First-principles data

With r2SCAN+rVV10 shifted to the HSE06 gap, we obtain for monoclinic ZrI₄ in C2/c a computed optical absorption onset relative to Eg of 0.13 eV, a direct optical absorption onset E_onset at 10 μm⁻¹ of 2.88 eV, a 589 nm absorption coefficient due to k-conserving transitions of 0.00 per μm and an ideal solar cell efficiency for a 0.5 μm thick absorber with direct absorption only of 8.9 %.
With r2SCAN with HSE06 band edges, we obtain for samarium incorporated on the gallium sublattice (Sm_Ga) in hexagonal Ga₂S₃ in P6₁ (Wyck. 6a, frac. coords. 0.01 0.33 0) a number of unpaired non-4f electrons (q = +1) of 1, a number of unpaired non-4f electrons (q = 0) of 0.00 and a number of unpaired non-4f electrons (q = -2) of 0.00.
Calculations on monoclinic ScZr₃C₄ in P2/c with DFT (r2SCAN) yield a spectral extent of optical hyperbolicity of 0.00 eV and an avg. Im ε_inter for λ from 800 to 2500 nm of 22.
Calculations on the (110) surface of Y2Rh3Ge5 in Ibam (ending in Ge over 2 Rh) with DFT (r2SCAN) yield a vacuum work function of 4.54 eV.
Calculations on trigonal BaInCr₂O₈ in P3̄ with r2SCAN+U yield a calculated density of 4.38 g/cm3.
Calculations on monoclinic C₂₀H₁₄F₂ in P2₁/c with r2SCAN+rVV10 yield an E_above_hull of 149 meV/atom, a cohesive energy of the solid of 5.39 eV atom⁻¹ and a calculated density of 1.48 g/cm3.
With DFT (r2SCAN), we obtain for NaMo3N4 in P-3m1 a formation energy of -0.59 eV atom⁻¹.
With DFT (r2SCAN), we obtain for tetragonal Ca₂Pd in I4/mmm a calculated density of 3.634 g/cm3, a mean nearest-neighbour (NN) spacing of 3.042 Å, a cell parameter a of 3.580 Å, a unit-cell edge length c of 13.30 Å and a mean distance d_avg of the 8 nearest atoms from the Pd site of 3.042 Å.
Calculations on TaWOsB in Cmc21 with DFT-PBEsol yield a modulus of rigidity of 166 GPa and a Young's modulus E of 426 GPa.
Calculations on tetragonal Fr₄TcO₅ in I4 with DFT (r2SCAN) yield a formation energy of -1.60 eV atom⁻¹.
Calculations on the (101̄0) face of trigonal Sc₃Pd₂Cu in P3̄m1 (11.9 Å thick) with HSE12 (remark: doubtful: it includes the strain energy of another functional's geometry) yield a surface energy per unit area of 1.46 J/m2.
Calculations on holes in HfRuIrAl in F-43m with r2SCAN+SOC (remark: The undoped crystal's own electrons and holes change the coefficient by 10 μV/K or more up to 10¹⁹ per cm³ at 300 K, up to 10¹⁹ at 600 K and up to 10²⁰ at 900 K, and the second set's often at heavier doping and lower temperature too. Those values, of which some even have their sign reversed, hang on the gap, and on giving electrons and holes the same relaxation time. HSE06 gives these bands a gap of 0.49 eV) yield a 300 K Seebeck coefficient when doped to 1e+18 carriers per cubic centimeter of 18 μV K⁻¹, a 300 K Seebeck coefficient when doped to 1e+19 carriers per cubic centimeter of 106 μV K⁻¹ and a 300 K Seebeck coefficient when doped to 1e+20 carriers per cubic centimeter of 54 μV K⁻¹.
With r2SCAN with HSE06 band edges, we obtain for a phosphorus vacancy (V_P) in Na3As-type Li₃P (remark: further charges may be stable) a trap level Et − Ev (2+/+) of 0.47 eV, a trap depth Ec − Et (2+/+) of 0.83 eV, a trap level Et − Ev (+/0) of 1.27 eV and a donor ionization energy (+/0) of 0.04 eV.
With the learned potential PET-MAD, at its own relaxed structure and not DFT's, we obtain for ScIrB in C2/m a volume V after geometry optimisation with a machine-learned force field of 13.24 A^3/atom, a formation energy ΔEf with structures relaxed and evaluated by a machine-learned interatomic potential of -0.875 eV atom⁻¹ and a ΔE_MLIP vs. competing phases (all phases MLIP-relaxed) of 98 meV/atom.
With r2SCAN+U, we obtain for Bi2CrPaO6 in P1 a mean-field ordering temperature of 25 K, a paramagnetic Curie temperature θp of 20 K, a magnon bandwidth W of 9.2 meV, a speed of the fastest magnons of 1.5 km/s and a lowest magnon propagation speed of 0.12 km/s.
Calculations on orthorhombic Y₂Si(PO₄)₂(P₂O₇) in P2₁2₁2 with DFT (r2SCAN) (remark: signs depend on the cell's orientation) yield a lattice-mediated part of the Pockels coefficient r41 of -0.48 pm/V, a lattice-mediated part of the Pockels coefficient r52 of -0.16 pm/V and a lattice-mediated part of the Pockels coefficient r63 of 0.00 pm/V.